DFT-r2SCAN gives Cu8Sb (I4/mmm) (remark: metallic, and in good metals electrons carry most of the heat) a ratio of bulk to shear moduli (K/G) of 3.46, a longitudinal wave speed c_L of 4.62 km s⁻¹, a shear wave velocity of 2.11 km s⁻¹, a Debye sound velocity v_D of 2.38 km s⁻¹, a Debye temperature T_D of 304 K and a theoretical minimum κ_L of 0.90 W/(m·K).